First-principles data

| compound | symmetry | system | theory | remark | result | experiment |
|---|---|---|---|---|---|---|
| Sr2MgNi4Ge3 | P-4m2 | - | r2SCAN | - | density of states at the Fermi level 0.65 per eV per atom | - |
| Cu2ZnSnO4 | C2/m | - | HSE06 | - | calculated E_g^dir 2.07 eV; ρ 6.21 g/cm³; ΔE vs. competing phases 22 meV/atom | - |
| Ag3SbO4 | P4122 | - | r2SCAN | - | electron effective mass m* 0.40 m_0 | - |
| V2Cu | Fmmm | +2.4% biaxial strain in the (001) plane | r2SCAN | - | lattice constant a 3.246 Å; b-axis length 3.933 Å; lattice parameter c 12.19 Å; ρ 7.061 g/cm³; average nearest-neighbour interatomic distance 2.550 Å; shortest V–neighbor distance in the first coordination shell 2.550 Å | - |
| Mg2Sc2Cu | I4/mmm | - | r2SCAN | - | near-Fermi-level density of states (DOS, window half-width ≈ 0.4 eV) 0.778 states/eV per atom | - |
| AgIn2S4 | Fd-3m | - | r2SCAN | - | unscreened free-electron (Drude) plasma energy 1.99 eV; lowest-energy plasmon 1.47 eV; width Δ(ħω) of the transparency band above the plasmon 0.28 eV; percentage of solar radiation absorbed by an opaque slab 71 %; daylight transmittance of a 10 nm film 88 %; mean imaginary dielectric constant ε₂ due to interband transitions at wavelengths of 800 to 2500 nm 4.5 | - |
| Er2(SeO3)3 | P-1 | - | r2SCAN | - | ω_max 932 cm^-1; highest LO phonon frequency at Γ 932 cm^-1; ⟨ω_ph⟩ 351 cm^-1; T_D derived from the average phonon frequency 674 K; largest gap in the phonon spectrum 127 cm^-1; zero-point energy (ZPE) 65.3 meV/atom | - |
| YIn3S6 | P21/m | interstitial H, in the growth that favours it most | r²SCAN with HSE06 band edges | - | E_form (E_F at midgap) 0.71 eV | - |
| Zn3Al | R-3m | - | MACE-MPA-0 (machine-learned potential) | - | softest optical mode frequency at q = 0 (negative if unstable) 58.87 cm^-1 | - |
| alpha-GaAsO4 | - | - | r2SCAN | - | gravimetric heat capacity (T = 300 K) 0.509 kJ/(kg K) | - |
| zincblende GaSb | F-43m | Ga on the Sb site (GaSb), in the growth that favours it most | r²SCAN+rVV10 with HSE06 band edges | further charges may be stable | E_form (E_F at midgap) 0.55 eV | - |
| La2NiGa7 | P4mm | - | r2SCAN | - | elastic stiffness constant C11 136 GPa; elastic stiffness constant C12 50.2 GPa; elastic stiffness constant C13 59.4 GPa; elastic stiffness constant C33 137 GPa; elastic stiffness constant C44 46.8 GPa; elastic stiffness constant C66 48.2 GPa | - |
| Fm-3m SrF2(111) on R3m InSe(0001), fit 2 | - | - | r²SCAN+rVV10 with HSE06 band edges | - | valence band offset (film relative to the substrate) -3.80 eV; conduction band offset (film relative to the substrate) 4.15 eV | - |
| BaAu2F8 | I-4 | - | GW (G₀W₀@r²SCAN) | - | calculated bandgap 6.78 eV | - |
| Y8HfTi3Sn4O28 | P2/m | temperature: 300 | PET-OMAD, anharmonic (SCPH), at 300 K, on a structure that the potential relaxed and DFT didn't | - | volume at 300 K from SCPH with a machine-learned potential 12.42 A^3/atom | - |
| Cs2ZnH4 | Pnma | - | r2SCAN | - | bulk/shear modulus ratio 1.60; v_l 2.70 km/s; v_t 1.58 km/s; average acoustic velocity 1.75 km/s; Debye characteristic temperature 187 K; minimal lattice thermal conductivity (k_min) 0.42 W/mK | - |
| NiRhCuGe | F-43m | - | r2SCAN | - | average Bader volume of Ni 11.1 Å³; average Bader volume of Rh 15.3 Å³; average Bader volume of Cu 10.3 Å³; average Bader volume of Ge 12.6 Å³ | - |
| SrO(100) (Fm-3m) with a Ba2PbO4(110) (I4/mmm) overlayer | - | - | r²SCAN+rVV10 with HSE06 band edges | - | valence band offset (film relative to the substrate) -0.192 eV; conduction band offset (film relative to the substrate) -2.56 eV | - |
| Pt3In7 | Im-3m | - | r2SCAN | - | nearest-neighbour Pt–In distance 2.79 Å | - |
| SrCa4P8 | C2/m | O on P's site, site 8j at 0.22 0.35 0.73 | r²SCAN with HSE06 band edges | - | transition level (+/-) above E_v 1.17 eV; transition level (+/-) below E_c 0.70 eV | - |
| SrSeO4 | P21/c | - | r²SCAN+D4 | - | heat of formation -1.90 eV/atom | formation enthalpy = -1152.7 kJ/mol (single crystal, 298.15 K, derived via ionic enthalpies, possible systematic error, solution calorimetry and solubility) |
| Cs2HgIBr3 | P21/m | - | r²SCAN+rVV10 | - | ΔE(VB1–VB2) 0.00 eV | - |
| CaLuZn | I4mm | on the lattice of CaLaZn | r2SCAN | - | phonon resistivity ρ_ph perpendicular to c at T = 300 K 35.57 μΩ-cm; c-axis electron-phonon resistivity at 300 K 27.02 μΩ-cm; electron-phonon interaction constant lambda 0.316; electronic mean free path at T = 300 K 5.997 nm | - |
| film of BaMg2As2(0001) (P-3m1) on Si(111) (Fd-3m) | - | - | r²SCAN+rVV10 | - | shortest interfacial contact distance 2.43 Å | - |
| BaGeIrO6 | P312 | - | HSE06 | - | calculated E_g^dir 1.72 eV | - |
| FeSi | F-43m | - | MACE-MPA-0 (machine-learned potential) | - | relative energy E_rel (reference: P213 structure) 1171 meV/atom | - |
| C6H4BaN2O5 | P-1 | conduction-band electrons | r²SCAN + spin-orbit coupling | The electrons are so heavy that they may hop rather than move in bands, which the calculation assumes | (PF/τ)_max (300 K) 5.8 ×10¹⁰ W/(m K² s); (PF/τ)_max (600 K) 7.2 ×10¹⁰ W/(m K² s); (PF/τ)_max (900 K) 6.8 ×10¹⁰ W/(m K² s) | - |
| GeSbTe3 | R3m | - | r2SCAN | - | RMS Fermi speed 0.57 ×10⁶ m/s; electron–phonon coupling-weighted log-average phonon energy ħω_log 6.9 meV; α²F(ω)/ω-weighted RMS phonon energy 9.4 meV; λ⟨ω²⟩ 48 meV²; energy below which phonons contribute 50% of the EPC constant λ 7.3 meV; ħω_max 24 meV | - |
| Li4CdN2 | R-3m | - | PBEsol | - | c13 27.10 GPa; c33 219.3 GPa; c44 34.19 GPa; VRH Poisson's ratio 0.232; longitudinal sound speed in the polycrystalline material 5.812 km/s; transverse acoustic velocity v_T in polycrystalline form 3.433 km/s | - |
| MoZn4 | Im-3m | - | WC | - | net spin moment 0.29 μ_B/atom | - |
| HgBeS2 | I-42d | at 300 K | r2SCAN | - | median MFP of heat-carrying phonons 23 nm; median phonon group velocity (heat-carrying modes) 2.0 km/s; median heat-carrier lifetime 14 ps | - |
| Na2PbNiO4 | P2/c | - | r²SCAN+U | - | ρ 6.58 g/cm³; ΔE vs. competing phases 14 meV/atom | - |